First-principles data

## Sn2CTe6 (C222)
PBE results
conventional cell volume: 806.8 Å³
number of atoms in the cell: 18

## B2 ScAl (Pm-3m)
HSE06 results
conventional cell volume: 38.21 Å³
number of formula units Z: 1
volume per atom: 19.10 Å³

## Ca2Rh3Zn (R-3m)
r²SCAN+SOC results
conventional cell volume (hexagonal axes, Z = 3): 317.4 Å³
volume per atom: 17.63 Å³

## CuAl5O8 (F-43m)
r²SCAN+rVV10 results
conventional cell volume (56 atoms): 513.0 Å³
volume per atom: 9.160 Å³

## FePtCo2Mn8 (Pm)
r²SCAN results
remark: doubtful
conventional cell volume: 169.4 Å³
number of atoms in the cell: 12
volume per atom: 14.11 Å³

## Mo2O3 (Pbca)
r²SCAN+U results
conventional cell volume: 473.2 Å³
number of formula units Z: 8
volume per atom: 11.83 Å³

## Y2ScAlN4 (R-3m)
PET-OMAD-S (machine-learned potential) results
conventional cell volume (hexagonal axes): 287.2 Å³
number of formula units Z: 3
volume per atom: 11.97 Å³

## BaCuGaSn2 (I4mm)
PBEsol results
conventional cell volume (10 atoms): 239.4 Å³

## AgCuZn2 (I-4m2)
BEEF-vdW results
conventional cell volume: 121.5 Å³
number of atoms in the cell: 8

## perovskite-type YRh3B (Pm-3m)
r²SCAN results
conventional cell volume (Z = 1): 72.80 Å³
volume per atom: 14.56 Å³

## Pt5SSe4Te5 (P3m1)
r²SCAN+rVV10 results
conventional cell volume (15 atoms): 335.7 Å³

## Mg6Ge2C3 (Immm)
HSE06 results
conventional cell volume (22 atoms): 403.3 Å³

## BaSrZn4 (Imm2)
PET-OMat-S (machine-learned potential) results
remark: doubtful: it relaxed to a cell whose proportions differ from the given one's by over 8%
conventional cell volume (12 atoms): 312.8 Å³
volume per atom: 26.06 Å³

## CrMoN2 (Cc)
LDA results
remark: doubtful
conventional cell volume (Z = 8): 281.4 Å³

## BaCuAgVS4 (C2)
HSE06 results
conventional cell volume (16 atoms): 374.0 Å³
volume per atom: 23.37 Å³

## NiSiP (P213)
r²SCAN results
conventional cell volume (Z = 4): 167.5 Å³
volume per atom: 13.96 Å³